DFT results

Crystal  Symmetry  System  Theory  Remark  Result
Mg2C3  C2/m  interstitial H, in the growth that favours it most  r2SCAN with HSE06 band edges  -  defect formation energy of the +1 charge state for EF at the valence band edge 0.57 eV; defect formation energy of the -1 charge state for EF at the valence band edge 3.85 eV
Sn2TeSe6  C2/m  N on Se's site, site 4i at 0.17 0 0.09, in the growth that favours it most  r2SCAN+rVV10 with HSE06 band edges  -  defect formation energy of the -1 charge state for EF at the valence band edge 3.61 eV
Fe3Al2Si3  P-1  Sb on the Si site (Sb_Si), Wyckoff position 2i (0.46, 0.59, 0.65), at the chemical potential limit that most favours the defect  r2SCAN with HSE06 band edges  -  defect formation energy of the +1 charge state for EF at the valence band edge 1.51 eV; defect formation energy of the 0 charge state for EF at the valence band edge 1.93 eV
orthorhombic La2TiO5  -  Al on the Ti site (Al_Ti), growth conditions giving the lowest defect formation energy  r2SCAN with HSE06 band edges  -  defect formation energy of the +2 charge state for EF at the valence band edge -0.71 eV; defect formation energy of the -1 charge state for EF at the valence band edge 2.59 eV
BaCuScS3  Cmcm  Eu on Cu's site, in the growth that favours it most  r2SCAN with HSE06 band edges  further charges may be stable  defect formation energy of the +1 charge state for EF at the valence band edge 2.19 eV
Cu2HgSiTe2S2  C2  Li on the Hg site (Li_Hg), growth conditions giving the lowest defect formation energy  r2SCAN with HSE06 band edges  -  defect formation energy of the 0 charge state for EF at the valence band edge 0.40 eV; defect formation energy of the -1 charge state for EF at the valence band edge 0.42 eV
alpha-SnS  Pnma  S vacancy (V_S), growth conditions giving the lowest defect formation energy  r2SCAN+rVV10 with HSE06 band edges  further charges may be stable  defect formation energy of the +2 charge state for EF at the valence band edge 0.55 eV; defect formation energy of the +1 charge state for EF at the valence band edge 1.03 eV; defect formation energy of the 0 charge state for EF at the valence band edge 1.49 eV; defect formation energy of the -1 charge state for EF at the valence band edge 2.63 eV; defect formation energy of the -2 charge state for EF at the valence band edge 3.73 eV
InN  -  Ce on the In site (Ce_In), at the chemical potentials of the host's decomposition phases  r2SCAN with HSE06 band edges  further charges may be stable; Its formation energy is below zero at every Fermi level, so either the crystal takes up this defect in bulk, or a competing phase that would limit it isn't listed  defect formation energy of the +1 charge state for EF at the valence band edge -0.79 eV; defect formation energy of the 0 charge state for EF at the valence band edge -0.12 eV